Calculated properties

Calculations on Ca3Ga3TaSi2O14 in No. 150 with DFT (r2SCAN) yield a heat capacity per unit mass at constant volume and 298 K of 0.520 kJ/(kg K).
With DFT (LDA), we obtain for Cs4ZnAs2 in R-3m a C33 of 35.95 GPa, a C44 of 4.25 GPa, a ν_VRH of 0.331, a polycrystalline longitudinal sound velocity of 2.434 km/s, a polycrystalline transverse sound velocity of 1.224 km/s and an elastic-constant Debye temperature TD of 118.3 K.